{"compound": "ScHfTaO6", "space_group": "P42nm", "method": "r²SCAN", "highest phonon frequency [cm-1]": 836, "mean phonon frequency [cm-1]": 365, "Debye temperature of the mean phonon frequency [K]": 699, "widest phonon gap [cm-1]": 31, "zero point energy [meV/atom]": 67.8, "isochoric specific heat at 298 K [J/(g K)]": 0.340}
{"compound": "Y2VO4(PO4)", "space_group": "I-4m2", "method": "r²SCAN", "highest phonon frequency [cm-1]": 1104, "highest longitudinal phonon frequency at gamma [cm-1]": 1104, "mean phonon frequency [cm-1]": 436, "Debye temperature of the mean phonon frequency [K]": 836, "widest phonon gap [cm-1]": 198, "zero point energy [meV/atom]": 81.1}
{"compound": "LiInW2O8", "space_group": "C2/c", "method": "r²SCAN", "highest phonon frequency [cm-1]": 932, "highest longitudinal phonon frequency at gamma [cm-1]": 930, "mean phonon frequency [cm-1]": 389, "Debye temperature of the mean phonon frequency [K]": 745, "widest phonon gap [cm-1]": 33, "zero point energy [meV/atom]": 72.3}
{"compound": "BaCo2(AsO4)2", "space_group": "R-3", "method": "r2SCAN+U", "highest phonon frequency [cm-1]": 907, "mean phonon frequency [cm-1]": 367, "Debye temperature of the mean phonon frequency [K]": 705, "widest phonon gap [cm-1]": 244, "zero point energy [meV/atom]": 68.3, "isochoric specific heat at 298 K [J/(g K)]": 0.458}
{"compound": "CrF4", "space_group": "C2/c", "method": "r2SCAN+U+rVV10", "highest phonon frequency [cm-1]": 825, "mean phonon frequency [cm-1]": 345, "Debye temperature of the mean phonon frequency [K]": 662, "widest phonon gap [cm-1]": 58, "zero point energy [meV/atom]": 64.2, "isochoric specific heat at 298 K [J/(g K)]": 0.757}
{"compound": "Li2NbO3", "space_group": "C2/m", "method": "r²SCAN", "highest phonon frequency [cm-1]": 762, "highest longitudinal phonon frequency at gamma [cm-1]": 762, "mean phonon frequency [cm-1]": 364, "Debye temperature of the mean phonon frequency [K]": 698, "widest phonon gap [cm-1]": 0, "zero point energy [meV/atom]": 67.7}
{"compound": "CuPdF4", "space_group": "P21/c", "method": "r2SCAN+rVV10", "highest phonon frequency [cm-1]": 592, "highest longitudinal phonon frequency at gamma [cm-1]": 592, "mean phonon frequency [cm-1]": 274, "Debye temperature of the mean phonon frequency [K]": 526, "widest phonon gap [cm-1]": 24, "zero point energy [meV/atom]": 51.0}
{"compound": "RbCO2N5", "space_group": "Cc", "method": "r²SCAN", "highest phonon frequency [cm-1]": 1569, "highest longitudinal phonon frequency at gamma [cm-1]": 1569, "mean phonon frequency [cm-1]": 623, "Debye temperature of the mean phonon frequency [K]": 1194, "widest phonon gap [cm-1]": 194, "zero point energy [meV/atom]": 115.8}